compound	space group	method	result
Ga2Tc4Ac	Cmmm	r²SCAN	D_calc 9.55 g cm⁻³; formation energy with respect to competing phases 37 meV/atom; E_coh 5.18 eV atom⁻¹; density of states at the Fermi energy 0.73 per eV per atom
ZnMo3Ti4	Im-3m	r²SCAN	D_calc 7.28 g cm⁻³; E_coh 4.72 eV atom⁻¹; density of states at the Fermi energy 1.11 per eV per atom